Computed values

In3GaAl4N8 in Cm, neutral N vacancy (site 2 of 8), 32-atom cell by optPBE-vdW -> calculated maximum gap around the Fermi energy 0.990 eV, calculated energy gap between occupied and unoccupied states 0.000 eV
C7H7N2O8Pr in P-1, No. 2 by r²SCAN+rVV10 -> compression modulus 30 GPa
TlNdTe2 in R-3m, No. 166 by r²SCAN+rVV10 -> shear modulus G 20 GPa, modulus of elasticity 51 GPa
KAg2VCl6 in R3, No. 146 by DFT-HSE06 -> magnitude of the largest V magnetic moment within atomic spheres 1.76 μ_B
BaPdZnSi2 in I-4m2, No. 119 by DFT-r2SCAN -> ratio of absorption cross-section to particle volume for a small sphere suspended in water at wavelengths of 400 to 700 nm 16 μm²/μm³, ratio of absorption cross-section to particle volume for a small sphere suspended in water at wavelengths of 700 to 1350 nm 10 μm²/μm³
K2CaPbBr6 in R3 by DFT-PBEsol -> formation energy per atom -1.71 eV/atom
B3P2Sb in P3m1, No. 156, (0001) biaxial strain, ε = -0.75% by sX-LDA -> calculated band gap 0.41 eV
VMo3P2 in Immm by DFT-r2SCAN -> calculated band gap 0.00 eV